Computed values

Q: What does GGA-PBEsol give for CdZn2O3 [P3m1]?
A: The lowest optical-branch frequency at the BZ center (negative for an imaginary mode) is 46.95 cm^-1.

Q: What does r2SCAN meta-GGA give for Fe2CoZnN [P4/mmm]?
A: The absolute value of eQV_zz/h at the nitrogen nucleus is 0.314 MHz and the highest-frequency N NQR line is 0.236 MHz.

Task: estimate the Boltzmann equation in r2SCAN, with As's mass set to 209 result for orthorhombic Al₄As₂O₉ [Pbam, No. 55] (temperature: 300, mass of: As, mass: 209.0).
Answer: coherence fraction κ_C/(κ_P + κ_C) at room temperature from r2SCAN BTE calculations with one element's mass modified 2.98 %, Γ_4ph/Γ_total of heat-carrying phonons at room temperature (r2SCAN, BTE, mass of one element changed) 2.5 %, κ-weighted median phonon MFP at room temperature with mass substitution on one element (Boltzmann transport, r2SCAN meta-GGA) 184.8 nm, κ_L along a at room temperature (BTE, r2SCAN, one element's mass modified) 12.71 W/m·K, r2SCAN lattice thermal conductivity κ_lat in the b direction at room temperature from the Boltzmann transport equation with one element's mass altered 15.11 W/m·K and lattice thermal conductivity along the c axis at room temperature (BTE, r2SCAN, one element's mass modified) 19.99 W/m·K

Task: estimate the r2SCAN meta-GGA result for cubic Ca₃Ir₄Si₄ [I-43m, No. 217].
Answer: average on-site harmonic force constant for calcium 78 N/m, average on-site harmonic force constant for iridium 234 N/m and average on-site harmonic force constant for silicon 200 N/m

Task: estimate the r2SCAN meta-GGA result for orthorhombic Y₂Al₂GeSi [Amm2, No. 38].
Answer: absolute value of eQV_zz/h at the germanium nucleus 28.0 MHz, highest-frequency Ge NQR line 4.40 MHz, V_zz(Si) 2.26 ×10²¹ V/m² and quadrupole asymmetry parameter for silicon 0.69

Q: What does r2SCAN meta-GGA give for orthorhombic Y₃Fe₂Si₃ [Cmcm, No. 63]?
A: The bulk modulus is 93 GPa.

Q: What does DD-r2SCANH with spin-orbit coupling give for trigonal Li₂SrSe₂ [P-3m1, No. 164]?
A: The energy by which the lowest direct gap exceeds the band gap with the DD-r2SCANH functional is 0.33 eV.

Q: What does HSE06 hybrid DFT give for rhombohedral MnIrS₃ [R-3, No. 148]?
A: The computed single-spin-channel band gap is 2.06 eV.

Q: What does r2SCAN meta-GGA give for tetragonal RhPdZnAl [P4mm, No. 99]?
A: The electronic density of states at the Fermi level N(E_F) is 0.28 per eV per atom.

Q: What does r2SCAN + spin-orbit coupling give for holes in GeP7 [P21/c] (remark: The undoped crystal's own electrons and holes change the coefficient by 10 μV/K or more up to 10¹⁹ per cm³ at 900 K, and the second set's often at heavier doping and lower temperature too. Those values hang on the gap, and on giving electrons and holes the same relaxation time. r2SCAN usually makes a gap too narrow. HSE06 gives these bands a gap of 1.12 eV)?
A: The Seebeck coefficient at 900 K and a carrier concentration of 1e+18 cm⁻³ is 249 μV/K, the Seebeck coefficient at 900 K and a carrier concentration of 1e+19 cm⁻³ is 387 μV/K, the Seebeck coefficient at 900 K and a carrier concentration of 1e+20 cm⁻³ is 213 μV/K and the Seebeck coefficient at 900 K and a carrier concentration of 1e+21 cm⁻³ is 66 μV/K.

Task: estimate the r2SCAN meta-GGA result for Ru5PdAl6 [Immm].
Answer: Fermi-level DOS projected onto Ru 4d orbitals (per eV per Ru atom) 1.17, Fermi-level DOS projected onto Pd 4d orbitals (per eV per Pd atom) 0.21 and Fermi-level DOS projected onto Al 3p orbitals (per eV per Al atom) 0.14

Task: estimate the r2SCAN meta-GGA result for K2Pb2Ti2O7 [P-3].
Answer: r2SCAN band gap without spin-orbit coupling 3.55 eV

Task: estimate the r2SCAN meta-GGA result for orthorhombic BaInNb₂N₅ [P2₁2₁2₁, No. 19].
Answer: ρ 5.27 g/cc, E_hull (compound itself excluded from the hull) 79 meV atom⁻¹ and atomization energy per atom 5.46 eV per atom

Q: What does r2SCAN+rVV10 give for Ca2YSe3 [Immm]?
A: The spectral width of the hyperbolic regime is 0.00 eV and the mean imaginary part of the interband dielectric function from 800 to 2500 nm is 1.1.

Q: What does r2SCAN+rVV10 give for monoclinic As2Se3 [P21/c] (at 600 K)?
A: The cubic anharmonicity of the forces at classical thermal amplitudes as a percentage of the harmonic term is 24, the percent of heat-carrying phonon scattering due to four-phonon processes is 16 and the percentage contribution of tunneling to thermal conductivity is 13.

Q: What does r2SCAN meta-GGA give for Y2Al3Si2 [C2/m]?
A: The Y 4d electron count per atom (filled states) is 2.4, the E_F-referenced center of mass of the occupied Y 4d partial DOS is -2.43 eV, the Al 3p electron count per atom (filled states) is 2.0, the E_F-referenced center of mass of the occupied Al 3p partial DOS is -3.65 eV, the Si 3p electron count per atom (filled states) is 2.9 and the E_F-referenced center of mass of the occupied Si 3p partial DOS is -3.55 eV.